Computed values

crystal; space group; functional; result
Ga2B2N3As; Pmm2; DFT (LDA); "unit cell volume 107.8 Å³; number of atoms in the cell 8; volume per atom 13.48 Å³"
orthorhombic Zr3Co4Si4 (zirconium cobalt silicide); Immm; DFT-PBEsol; cell volume V (Z = 2) 302.5 Å³
Zr3Se2S; R32; DFT-HSE06; volume of the conventional unit cell (hexagonal axes, Z = 3) 342.4 Å³
orthorhombic Sn3Si6C; Imm2; PET-MAD-S 1.6 (machine-learned potential); "unit cell volume (20 atoms) 434.0 Å³; volume per atom 21.70 Å³"
hexagonal tantalum carbide (TaC); P6_3mc; PET-OMat-S (machine-learned potential); "conventional cell volume (16 atoms) 226.1 Å³; volume per atom 14.13 Å³"
cubic MoGe (molybdenum germanide); P2_13; DFT-HSE06; unit cell volume (Z = 4) 121.1 Å³
orthorhombic SrInGe (strontium indium germanide); Pnma; DFT-PBEsol; volume of the conventional unit cell (Z = 4) 314.1 Å³
orthorhombic Al4PAs2Sb; Amm2; r²SCAN+D3(BJ)-ATM; "unit cell volume 377.2 Å³; number of formula units Z 2; volume per atom 23.57 Å³"